Calculated properties

ScIn2GaN4 (R-3m)
functional: DFT (PBEsol)
remark: without LO-TO splitting
ω_max(Γ): 609 cm-1

CsCl-type AuZn, -0.5% uniaxial strain parallel to [111]
functional: MACE-MPA-0 (machine-learned potential)
remark: without LO-TO splitting
ω_max(Γ): 129 cm-1

HfPtSi (Pnma, No. 62)
functional: DFT (PBEsol)
remark: without LO-TO splitting
ω_max(Γ): 400 cm-1

LiNa2S4Ta (I-42m, No. 121)
functional: DFT (r2SCAN)
remark: without LO-TO splitting
ω_max(Γ): 433 cm-1

Rb2ZrF6 (P-3m1)
functional: DFT (r2SCAN)
remark: without LO-TO splitting
ω_max(Γ): 577 cm-1